With r2SCAN+U+rVV10, we obtain for orthorhombic NiO(OH) [Pmn2$_1$] a unit cell volume of 58.56 Å³ and a number of formula units Z of 2.

Calculations on orthorhombic Mn$_5$Co [Amm2] with MEAM (force field) yield a unit cell volume (12 atoms) of 145.2 Å³ and a volume per atom of 12.10 Å³.

Calculations on hexagonal ZrVS$_4$ [P$\bar{6}$m2] with PBE+D3(BJ) yield a unit cell volume of 114.2 Å³ and a number of atoms in the cell of 6.

With MACE-MPA-0 (machine-learned potential), we obtain for Ni5Co6 [C2/m] a unit cell volume (Z = 2) of 240.7 Å³.

Calculations on Si15AsF64 [P-43m] with rev-vdW-DF2 yield a unit cell volume (Z = 1) of 1297 Å³.

With DFT-r2SCAN, we obtain for tetragonal Ti$_2$MoAl [P4/mmm] a unit cell volume (Z = 1) of 64.20 Å³ and a volume per atom of 16.05 Å³.

With DFT-PBEsol, we obtain for orthorhombic Ba$_2$Mg$_2$PbGe [Imma] a unit cell volume (Z = 4) of 732.9 Å³.

Calculations on orthorhombic TiPtSi [Pnma] with DFT-r2SCAN yield a unit cell volume of 177.0 Å³ and a number of atoms in the cell of 12.